DFT results

SevenNet-l3i5 (machine-learned potential) gives neutral V_{Zr} (site 3 of 4) in C2N5Zr7 (C2/m, #12) (42-atom cell, μi = μi(pure element)) a formation energy E_f of 5.14 eV. r2SCAN+U gives F6FeKRb2 (Fm-3m, #225) a C11 of 92.1 GPa, a C12 of 16.8 GPa and a C44 of 10.1 GPa. r2SCAN gives the (0001) surface of SrYPd4In2 (P-6m2) (ending in half a plane of Sr over Pd) a surface relaxation Δz of the outer Sr atoms (relative to the slab center, outward positive) of -0.21 Å. r2SCAN predicts that NaSbTe2 (C2/m, #12) (remark: doubtful) has an average high-frequency dielectric constant of 13.97 and a directionally averaged long-wavelength refractive index of 3.738. HSE06 predicts that BaZnBe2(BO3)2F2 (P-3) has a computed direct band gap of 7.54 eV and a computed electronic band gap Eg with SOC included of 7.27 eV. r2SCAN gives Ba2GePt4Zn3 (P-4m2, #115) a total DOS at the Fermi energy calculated with SOC of 0.54 per eV per atom. r2SCAN predicts that InLaO4Sr (Pca2_1, #29) has a La 5d orbital occupancy per atom of 1.2, an occupied La 5d band center relative to the valence band maximum of -1.97 eV, a La 4f orbital occupancy per atom of 0.2, an occupied La 4f band center relative to the valence band maximum of -1.21 eV, an In 5s orbital occupancy per atom of 0.5 and an occupied In 5s band center relative to the valence band maximum of -4.71 eV. r2SCAN predicts that Cu2MnZn6 (C2/m, #12) has a Mn 3d orbital occupancy per atom of 5.8, an occupied Mn 3d band centre relative to EF of -3.02 eV, a Cu 3d orbital occupancy per atom of 9.8, an occupied Cu 3d band centre relative to EF of -3.43 eV, a Zn 3d orbital occupancy per atom of 10 and an occupied Zn 3d band centre relative to EF of -7.88 eV. HSE06 gives HfMo6Ta5 (Immm, #71) a density of electronic states g(E) within roughly 0.4 eV on either side of the Fermi level of 0.797 states/eV per atom. r2SCAN gives Al5La2Pt4 (Fmmm, #69) an atomic volume of 19.4 Å³ per atom. r2SCAN gives Lu2BiSbO6 (R3) (+1% biaxial strain in the (0001) plane) (remark: doubtful) a static dielectric constant ε0 of 9.4. r2SCAN predicts that Sn-119 Moessbauer spectrometry of Au2SnTb2 (P4/mbm, #127) has a δIS (Sn, rel. to CaSnO3 or SnO2) of 1.97 mm/s, a Sn Mössbauer ΔEQ of -0.22 mm/s, a zz component of the Sn electric-field-gradient tensor in its principal axis system of 2.68 ×10²¹ V/m² and a Sn quadrupolar asymmetry parameter ηQ of 0.00.